DFT results

| compound | functional | result |
|---|---|---|
| interface of In0.125Al0.625Ga0.25N with In0.125Al0.4375Ga0.4375N on GaN(0001) | HSE06 with spin–orbit coupling | ΔE_c (In0.125Al0.4375Ga0.4375N relative to In0.125Al0.625Ga0.25N) -0.250 eV; calculated band gap of In0.125Al0.625Ga0.25N 3.817 eV; calculated band gap of In0.125Al0.4375Ga0.4375N 3.548 eV |
| In0.125Ga0.875As/In0.375Al0.625As0.4375P0.5625 on GaAs(001) | HSE06 with spin–orbit coupling | ΔE_c (In0.375Al0.625As0.4375P0.5625 relative to In0.125Ga0.875As) 0.324 eV; ΔE_v (In0.125Ga0.875As relative to In0.375Al0.625As0.4375P0.5625) 0.586 eV; calculated band gap of In0.125Ga0.875As 1.09 eV; calculated band gap of In0.375Al0.625As0.4375P0.5625 2.00 eV |